First-principles data

At the r²SCAN+rVV10 level, monoclinic O7 S1 Ti2 in C2/m, monoclinic shows a unit cell volume of 531.6 Å³ and a number of formula units Z of 4.
According to PBEsol, cubic Cs2 F6 Si1 in Fm3̄m, cubic has a cell volume V of 687.6 Å³ and a number of formula units Z of 4.
At the PBE level, orthorhombic C5 Hf1 Mo2 Nb2 in Imm2, orthorhombic shows a volume of the unit cell of 222.2 Å³, a number of formula units Z of 2 and a volume per atom of 11.11 Å³.
At the PBE level, hexagonal Cr3 P2 Rh3 Si1 in P6̄2m, hexagonal shows a unit cell volume (9 atoms) of 121.8 Å³ and a volume per atom of 13.53 Å³.
At the rev-vdW-DF2 level, 1T-ZrS₂ in P3̄m1, trigonal shows a volume of the unit cell (Z = 1) of 67.17 Å³.
According to RPBE, tetragonal Al1 Cu1 Ni1 Ru1 in P4mm, tetragonal has a volume of the conventional unit cell of 51.30 Å³ and a number of atoms in the cell of 4.
According to EAM (force field), hexagonal Cu1 Pd5 in P6̄m2, hexagonal has a unit cell volume of 86.67 Å³, a number of formula units Z of 1 and a volume per atom of 14.45 Å³.
At the r2SCAN level, tetragonal Cr1 Mg1 Ni6 in P4/mmm, tetragonal shows a volume of the unit cell of 90.16 Å³ and a number of formula units Z of 1.